DFT results

Ba1 Ni1 O5 Tb2 (space group Immm, no. 71); r²SCAN+U; C44: 59.7 GPa; C55: 100 GPa; C66: 46.1 GPa